First-principles data

Q: What does r2SCAN+rVV10 give for MnPo (P4/nmm)?
A: The average volume per atom is 30.6 Å³ per atom.

Task: estimate the DFT (r2SCAN) result for Sr7EuIr2O12 (R32).
Answer: average volume per atom 14.7 Å³ per atom

Q: What does DFT (r2SCAN) give for LuMo6S8 (R-3)?
A: The average volume per atom is 18.0 Å³ per atom.

Task: estimate the r2SCAN+rVV10 result for Cs2CdZn2S4 (C2/m).
Answer: average volume per atom 25.5 Å³ per atom